DFT results

r²SCAN+rVV10 gives monoclinic NH4CN7 [P2_1, #4] an effective electron mass in the b direction of 6.6 m0.